First-principles data

r2SCAN+U gives Cl10Mn7S2 in C2/m a cell volume V (Z = 2) of 874.8 Å³ and a volume per atom of 23.02 Å³.
DFT-PBEsol gives TaV2Sn2C2 in R-3m a cell volume V (hexagonal axes, 21 atoms) of 292.5 Å³.
vdW-DF-cx gives CuCNSe in R3m a cell volume V (hexagonal axes) of 241.1 Å³ and a number of formula units Z of 3.
DFT-PBE gives Ca3Cu3GaZn in Cmc2_1 a cell volume V (Z = 4) of 675.8 Å³.
PET-MAD-S 1.6 (machine-learned potential) gives Cu4GeHg2S4Se4Si in P1 a cell volume V (16 atoms) of 338.5 Å³ and a volume per atom of 21.16 Å³.
PET-OMat-S (machine-learned potential) gives Si2TaTi in Pmc2_1 a cell volume V (8 atoms) of 120.9 Å³.
TPSS predicts that TaNb3C4 in Pm-3m has a cell volume V of 91.09 Å³, a number of atoms in the cell of 8 and a volume per atom of 11.39 Å³.
DFT-PBEsol gives Mn2O7PV in Cm a cell volume V of 254.4 Å³ and a number of formula units Z of 2.
Stillinger-Weber (force field) predicts that Zn2TeS in P-4m2 has a cell volume V of 96.92 Å³ and a number of formula units Z of 1.
Stillinger-Weber (force field) predicts that Cd2S3SeZn2 in P3m1 has a cell volume V of 184.6 Å³ and a number of atoms in the cell of 8.
DFT-PBEsol gives AgORb in I4/mmm a cell volume V (Z = 8) of 571.4 Å³.
DFT-r2SCAN gives Ga4LaTi2 in I4/mmm a cell volume V (14 atoms) of 263.5 Å³.